[r²SCAN+rVV10] film of fcc Pt(111) on tetragonal NbP(001): shortest distance across = 2.58 Å
[r²SCAN+U] Ca4MgO5 (R-3m): volume = 13 Å³/atom
[r2SCAN] Sr2Pt3CuZn4 (P-4m2): absorption of a small sphere in water (400 to 700 nm) = 23 μm²/μm³, absorption of a small sphere in water (700 to 1350 nm) = 5.0 μm²/μm³
[HSE06+D3] ZnGa2S4 (P-3m1): net magnetic moment = 0.0 μB/atom
[r2SCAN] BaMnFeAs2 (I-4m2): nearest neighbours (Fe–As) = 2.50 Å, nearest neighbours (Mn–As) = 2.50 Å, nearest neighbours (Ba–As) = 3.46 Å
[r²SCAN+U and HSE06] h-YMnO3 (P6_3cm): electronic permittivity = 4.49, ionic permittivity = 13.5, refractive index = 2.12, birefringence = 0.088, reflectance below the gap = 0.129, electronic polarisability = 7.99 Å³ per formula unit; vs observed: refractive index = 4 (hexagonal, far infrared, 15 to 50 cm-1, far-infrared transmission)
[r2SCAN] MnCu3Zn4 (P4/mmm), biaxially strained by +1.5% in the (100) plane: net magnetic moment = 0.5 μB/atom
[r²SCAN shifted to the HSE06 gap] Pm(OH)3 (P63/m): refractive index at 589 nm (across c) = 1.75, refractive index at 589 nm (along c) = 1.78
[r²SCAN+rVV10] K3Sc2USe6 (C2/m): calculated band gap = 0.3 eV
[r²SCAN+U] CaV(CO3)2 (R-3): rms displacement at 298 K (Ca, c) = 0.087 Å, rms displacement at 298 K (Ca, perpendicular to c) = 0.088 Å, rms displacement at 298 K (V, c) = 0.082 Å, rms displacement at 298 K (V, perpendicular to c) = 0.070 Å, rms displacement at 298 K (C, c) = 0.087 Å, rms displacement at 298 K (C, perpendicular to c) = 0.078 Å
[r²SCAN+rVV10] Ba3InCmS6 (R-3c): electrons per atom (filled shells, Cm 5f) = 7.2, band centre from the valence band top (filled shells, Cm 5f) = -2.01 eV, electrons per atom (filled shells, S 3p) = 5.1, band centre from the valence band top (filled shells, S 3p) = -1.47 eV
[r2SCAN] CdSn2Se3 (Immm): volume = 26 Å³/atom
[r²SCAN with the coupling to phonons] LiHfAu4 (C2/m): Sommerfeld coefficient γ in r2SCAN = 6.88 mJ/(mol K²)
[r2SCAN] Ba3Sc2TeO9 (P63mc): calculated least direct gap with spin-orbit coupling = 3.98 eV
[revPBE+D3] cubic Na2S: isotropic shear modulus = 18.7 GPa, isotropic Young's modulus = 46.8 GPa, isotropic Poisson's ratio = 0.254, elastic constant C11 = 56.2 GPa, elastic constant C12 = 19.5 GPa, elastic constant C13 = 19.5 GPa; vs observed: C11 = 81.4 GPa (antifluorite), C12 = 33.4 GPa (antifluorite)
[r²SCAN+rVV10] C16H16I2O14Zn2 (C2): electrons per atom (filled shells, Zn 3d) = 10, band centre from the valence band top (filled shells, Zn 3d) = -4.02 eV, electrons per atom (filled shells, H 1s) = 0.4, band centre from the valence band top (filled shells, H 1s) = -6.68 eV, electrons per atom (filled shells, C 2p) = 2.5, band centre from the valence band top (filled shells, C 2p) = -4.92 eV